Simulation summary

PET-OMat-S+D3(BJ) (machine-learned potential) run on Ca1 Lu2 O4 (Fd-3m, no. 227) finished: cell volume V (56 atoms) = 825.8 Å³, volume per atom = 14.75 Å³
rev-vdW-DF2 run on HfZrRu2N4 (P3m1) finished: cell volume V = 103.1 Å³, number of formula units Z = 1
HSEsol run on Co1 Ge1 Mo1 Rh5 (Pmmm, no. 47) finished: cell volume V (8 atoms) = 103.8 Å³
r2SCAN run on H4 Ti2 Zr1 (Fd-3m, no. 227) finished: cell volume V (Z = 8) = 536.5 Å³
PBE run on As1 In6 N5 (Cm, no. 8) finished: cell volume V (Z = 2) = 430.4 Å³
MACE-MPA-0+D3(BJ) (machine-learned potential) run on O3 Sn1 Sr1 (Imma, no. 74) finished: cell volume V (Z = 4) = 269.5 Å³
optB88-vdW run on Br1 I1 Rb2 (R-3m, no. 166) finished: cell volume V (hexagonal axes) = 538.7 Å³, number of formula units Z = 3
SevenNet-l3i5 (machine-learned potential) run on Al1 Ga1 O3 (C2/c, no. 15) finished: cell volume V (Z = 8) = 405.2 Å³, volume per atom = 10.13 Å³